Simulation summary

glassy Ge–Si–Se (29 at.% Ge, 18 at.% Si and 53 at.% Se)
functional: r²SCAN+rVV10
remark: a learned potential made the glass; its conductivities tend to be high
minimum thermal conductivity at 300 K (Cahill-Pohl model): 0.34 W/(m K)
Cahill–Pohl κ_min(T → ∞): 0.35 W/(m K)
compressional wave velocity: 2.71 km/s
transverse elastic wave velocity: 1.52 km/s